At the DFT (r2SCAN) level, ReFr5O6 in #12 shows an electron mass (at 8° from c) of 0.41 m_e and an electron mass (across that direction) of 0.43 m_e.